Calculated properties

YIn₃AlN₅ (Imm2, #44), fixed ScIn₃AlN₅ cell by r2SCAN -> average electron effective mass 0.15 m_0
K₂Pd₃As (R3̄m, #166) by r2SCAN -> average Bader volume of K 16.6 Å^3, average Bader volume of Pd 21.1 Å^3, average Bader volume of As 21.5 Å^3
In₂O₃ (indium oxide) (C2/m, #12) by r2SCAN -> mass per unit volume 7.531 g cm⁻³, mean nearest-neighbour distance 2.135 Å, lattice parameter along the a axis 13.69 Å, b 3.300 Å, length of lattice vector c 8.298 Å, lattice angle β of the conventional cell 101.5 deg; vs observed: In2O3 (bcc, Ia-3): density = 7.18 g/cm³
YAg2SbSe4 (P2/m) by r2SCAN -> energy above the convex hull 39 meV atom⁻¹, cohesion energy 3.61 eV atom⁻¹, mass per unit volume 6.42 g cm⁻³, E_form (SOC) -0.793 eV atom⁻¹
BiSn₃Se₆ (P2₁/m, #11) by r²SCAN+rVV10 -> stiffness coefficient c11 37.4 GPa, stiffness coefficient c12 29.0 GPa, stiffness coefficient c13 24.5 GPa, stiffness coefficient c22 85.8 GPa, stiffness coefficient c23 18.4 GPa, stiffness coefficient c33 35.1 GPa
Zr₃RhPt₂Zn₂Al (Amm2, #38) by r2SCAN -> bulk resistivity times mean free path along the axis where the product is largest 22.8 ×10⁻¹⁶ Ω m²
Ag₃InBr₈ (C2/m, #12) by r²SCAN+rVV10 -> ΔE_f -0.55 eV atom⁻¹
BeCdSi₂P₄ (I4̄, #82) by r2SCAN -> energy above the convex hull 48 meV atom⁻¹, cohesion energy 3.79 eV atom⁻¹, mass per unit volume 3.31 g cm⁻³